Calculated properties

Within PBEsol, Ta4CN [P312] is found to have a volume of the conventional unit cell of 239.3 Å³ and a number of formula units Z of 3. CaSi2Ge2 [P-3m1] was studied in MACE-MPA-0 (machine-learned potential), where its volume of the conventional unit cell (5 atoms) equals 105.9 Å³. Within r²SCAN, CaRh [Pm$\bar{3}$m] is found to have a volume of the conventional unit cell (Z = 1) of 38.96 Å³ and a volume per atom of 19.48 Å³. Within HISS, Ti3Rh [Pm-3n] is found to have a volume of the conventional unit cell (Z = 2) of 123.5 Å³ and a volume per atom of 15.44 Å³. Within LDA, Zr2Nb4C3N3 [P3m1] is found to have a volume of the conventional unit cell (12 atoms) of 133.7 Å³ and a volume per atom of 11.14 Å³. CdZn$_2$Te$_3$ [P3m1] was studied in Stillinger-Weber (force field), where its volume of the conventional unit cell (6 atoms) equals 180.8 Å³ and its volume per atom equals 30.13 Å³. HfTeSe2S2 [P-1] was studied in PET-MAD-S 1.6+D3(BJ) (machine-learned potential), where its volume of the conventional unit cell equals 301.1 Å³ and its number of formula units Z equals 2. Within r²SCAN, Sr2Ru4GaGeAs2 [Amm2] is found to have a volume of the conventional unit cell of 385.5 Å³ and a number of atoms in the cell of 20. Li$_2$MgGe$_2$Te$_4$ [R$\bar{3}$m] was studied in r²SCAN+rVV10, where its volume of the conventional unit cell (hexagonal axes, Z = 3) equals 679.6 Å³. CsCl-type PdMn was studied in SevenNet-0 (machine-learned potential), where its volume of the conventional unit cell equals 30.60 Å³, its number of formula units Z equals 1 and its volume per atom equals 15.30 Å³. Within r²SCAN, Fe$_2$Co [P4/mmm] is found to have a volume of the conventional unit cell of 137.2 Å³, a number of atoms in the cell of 12 and a volume per atom of 11.43 Å³. TiV$_2$Fe [Immm] was studied in MACE-MPA-0 (machine-learned potential), where its volume of the conventional unit cell equals 106.0 Å³ and its number of atoms in the cell equals 8.